Simulation summary

Formula  Symmetry  Case  Theory  Result
Hf2CBi  P63/mmc  spin-orbit: if heavy  the Boltzmann equation for a metal (on r²SCAN's electron-phonon coupling, with PBEsol's spin-orbit correction)  phonon-limited resistivity at 300 K in r2SCAN, with any correction for spin-orbit coupling 22.33 μΩ cm; phonon-limited resistivity at 300 K along the best direction in r2SCAN, with any correction for spin-orbit coupling 16.83 μΩ cm; ratio of the highest to the lowest resistivity by direction in r2SCAN, with any correction for spin-orbit coupling 3.82; mean free path of electrons at 300 K in r2SCAN, with any correction for spin-orbit coupling 6.1 nm; Drude lifetime of the electrons at 300 K in r2SCAN, with any correction for spin-orbit coupling 7.8 fs; resistivity at 300 K of a square wire 8 nm wide in r2SCAN, with any correction for spin-orbit coupling 25.0 μΩ cm
GaVTiC  P63mc  spin-orbit: if heavy  phonons alone in r²SCAN, at 300 K  phonon-limited resistivity at 300 K in r2SCAN, with any correction for spin-orbit coupling 24.99 μΩ cm; mean free path of electrons at 300 K in r2SCAN, with any correction for spin-orbit coupling 9.6 nm
Na4ScAs  P4/nmm  spin-orbit: if heavy  phonons alone in r²SCAN, at 300 K  phonon-limited resistivity at 300 K in r2SCAN, with any correction for spin-orbit coupling 13.93 μΩ cm; mean free path of electrons at 300 K in r2SCAN, with any correction for spin-orbit coupling 16.7 nm
CaCu5-type YCu5  P6/mmm  spin-orbit: if heavy  phonons alone in r²SCAN, at 300 K  phonon-limited resistivity at 300 K in r2SCAN, with any correction for spin-orbit coupling 8.59 μΩ cm; mean free path of electrons at 300 K in r2SCAN, with any correction for spin-orbit coupling 11.7 nm
Pt2Ta  Immm  spin-orbit: if heavy  the Boltzmann equation for a metal (on r²SCAN's electron-phonon coupling, with PBEsol's spin-orbit correction)  phonon-limited resistivity at 300 K in r2SCAN, with any correction for spin-orbit coupling 16.12 μΩ cm; phonon-limited resistivity at 300 K along the best direction in r2SCAN, with any correction for spin-orbit coupling 9.21 μΩ cm; ratio of the highest to the lowest resistivity by direction in r2SCAN, with any correction for spin-orbit coupling 6.25; mean free path of electrons at 300 K in r2SCAN, with any correction for spin-orbit coupling 7.1 nm; Drude lifetime of the electrons at 300 K 8.9 fs; resistivity at 300 K of a square wire 8 nm wide in r2SCAN, with any correction for spin-orbit coupling 14.4 μΩ cm